Simulation summary

Formula	Symmetry	Theory	Remark	Result
TiNi2Si2	P4/mbm	PET-OMat-S (machine-learned potential)	-	unit cell volume (Z = 2) 123.2 Å³
Sc5TiN6	P-3m1, #164	DFT (PBE)	-	cell volume 133.7 Å³; number of formula units Z 1
Ge3Sn4	R3m	r2SCAN meta-GGA	-	cell volume (hexagonal axes) 1253 Å³; number of formula units Z 6
Na2ZnSnSe4	I-42m	revTPSS	-	unit-cell volume 376.6 Å³; number of atoms in the cell 16
NaMgBi	P4/nmm	r2SCAN meta-GGA	-	unit cell volume (Z = 2) 173.4 Å³
AgAm5S8	I-4, #82	r2SCAN meta-GGA	-	unit cell volume (Z = 2) 602.8 Å³
SrLa2S3F2	P4/nmm	r2SCAN meta-GGA	-	cell volume 338.7 Å³; number of atoms in the cell 16
TaMoCo6	P-6m2, #187	PET-OMat-S (machine-learned potential)	-	unit cell volume (Z = 1) 93.84 Å³
Cu3Au-type Ag3Au	-	DFT (PBEsol)	-	volume of the unit cell 66.76 Å³; number of formula units Z 1
MnNi4Ga	C2/m, #12	r2SCAN meta-GGA	-	cell volume (12 atoms) 136.4 Å³
LaIrGe3	I4mm, #107	PET-OMat-S (machine-learned potential)	-	conventional cell volume (Z = 2) 204.1 Å³; volume per atom 20.41 Å³
Mg4Sn3GeSb8	P1, #1	DFT (PBEsol)	-	cell volume V 537.6 Å³; number of atoms in the cell 16
WMn2InB4	Pmmm, #47	BEEF-vdW	doubtful	conventional cell volume (Z = 1) 81.24 Å³; volume per atom 10.16 Å³
Hf2V3Pt	R-3m, #166	mBEEF	-	volume of the unit cell (hexagonal axes, Z = 3) 286.4 Å³
VIrPd	P6_3/mmc, #194	mBEEF	-	cell volume (Z = 2) 82.22 Å³; volume per atom 13.70 Å³
w-boron nitride	-	CHGNet 0.3.0 (machine-learned potential)	-	unit cell volume 23.86 Å³; number of atoms in the cell 4
rock-salt lead monoselenide	-	DFT (PBE)	-	volume of the unit cell 240.0 Å³; number of formula units Z 4; volume per atom 30.00 Å³
TaTiC2	R-3m, #166	PET-OMAD-S (machine-learned potential)	-	cell volume V (hexagonal axes, Z = 3) 125.0 Å³; volume per atom 10.42 Å³
Ca5MgSe6	P-62m, #189	PET-OMat-S (machine-learned potential)	-	volume of the conventional unit cell 373.8 Å³; number of atoms in the cell 12
Pt2Sb3	P6_3/mmc, #194	DFT (PBEsol)	-	volume of the conventional unit cell (Z = 2) 222.1 Å³; volume per atom 22.21 Å³
zirconium disulphide	Fm-3m, #225	optB88-vdW	-	unit cell volume (12 atoms) 246.6 Å³
Tl3BiTe4	I4/mmm, #139	PET-OMat-S (machine-learned potential)	-	unit cell volume 550.8 Å³; number of formula units Z 2; volume per atom 34.43 Å³
CaAuNiGe2	I-4m2	r2SCAN+rVV10	-	unit cell volume 181.5 Å³; number of atoms in the cell 10
chalcopyrite CdSiAs2	I-42d	SevenNet-l3i5+D3(BJ) (machine-learned potential)	-	volume of the conventional unit cell (Z = 4) 381.4 Å³; volume per atom 23.84 Å³
Ag2BiMnS4	Pmn2_1, #31	r2SCAN meta-GGA	-	unit-cell volume (Z = 2) 388.3 Å³
rock-salt vanadium(III) nitride	-	MS2	-	unit cell volume (8 atoms) 69.09 Å³
Sc3Sn5	Fddd, #70	r2SCAN meta-GGA	-	unit cell volume (Z = 8) 1576 Å³
RhGa3	Cmcm, #63	r2SCAN meta-GGA	-	unit cell volume (Z = 4) 249.0 Å³
BaMoAsPO8	Cm, #8	DFT (PBEsol)	-	unit cell volume (24 atoms) 349.9 Å³
Co2Cu5Ni	P2/m, #10	MACE-MPA-0 (machine-learned potential)	-	conventional cell volume (8 atoms) 92.14 Å³; volume per atom 11.52 Å³
PbGeSeS3	P1, #1	PET-MAD-S 1.6 (machine-learned potential)	-	cell volume (Z = 1) 171.9 Å³
Co3NiAl4	Im-3m, #229	DFT (PBEsol)	-	conventional cell volume (Z = 2) 182.3 Å³; volume per atom 11.39 Å³